Simulation summary

Q: What does r2SCAN give for KPdZrF7 in Pnna (at 300 K)?
A: The median free path (heat carriers) is 2.5 nm, the median speed (heat carriers) is 1.8 km/s and the median lifetime (heat carriers) is 1.2 ps.

Task: estimate the r2SCAN result for TaAgPdCu in P4/nmm.
Answer: volume 15.2 Å³/atom

Q: What does HSE06 give for a (001) slab of V2W5 (about 14 Å thick ({310} on the underlying cubic axes))?
A: The theoretical band gap is 0.00 eV.

Task: estimate the r2SCAN result for K2ScSi4O10F in I4/m (at 300 K).
Answer: frequency below which heat is carried in 100 nm grains (90%) 437 cm-1